Calculated properties

Formula, Symmetry, Method, Result
CaMg2Se3, I4/mmm, r2SCAN+rVV10, unit cell volume (Z = 2) 267.2 Å³
LiAgIn2Te4, I-4, DFT-LDA, unit cell volume 499.9 Å³; number of formula units Z 2
CoPd, Fd-3m, PET-OMat-S (machine-learned potential), unit cell volume 428.0 Å³; number of formula units Z 16; volume per atom 13.38 Å³
SiO2, Fd-3m, DFT-LDA, unit cell volume (24 atoms) 402.7 Å³
Sc2PtAl4Si2, I4/mmm, DFT (r2SCAN), unit cell volume 314.6 Å³; number of formula units Z 2; volume per atom 17.48 Å³
BiSbTe3, C2/m, PBE+D3(BJ), unit cell volume (20 atoms) 648.0 Å³
Li2AuIn, F-43m, DFT-LDA, unit cell volume (16 atoms) 256.7 Å³
BaPdGe2, R-3m, PET-OMat-S (machine-learned potential), unit cell volume (hexagonal axes) 295.8 Å³; number of formula units Z 3
LiCrSe2, R3m, DFT (r2SCAN), "unit cell volume (hexagonal axes, 12 atoms) 241.6 Å³; volume per atom 20.13 Å³"
Ni6In2N, Fm-3m, hybrid DFT (HSE06), unit cell volume (36 atoms) 428.2 Å³
ordered Cs0.5Li0.5AuS, C2/m, PET-OMat-S (machine-learned potential), unit cell volume 391.5 Å³; number of atoms in the cell 12
spinel MgCo2O4, -, DFT (r2SCAN), unit cell volume 528.7 Å³; number of atoms in the cell 56; volume per atom 9.440 Å³
Rb2PuBr2Cl4, C2/m, r2SCAN+rVV10, unit cell volume 574.2 Å³; number of formula units Z 2
Ti6TaZn3Ga18, P4mm, OFR2, unit cell volume 420.3 Å³; number of formula units Z 1
Nb2Mo3, C2/m, DFT (r2SCAN), unit cell volume (Z = 2) 164.6 Å³
Ba2OTe, P4/nmm, DFT (r2SCAN), unit cell volume (Z = 2) 258.8 Å³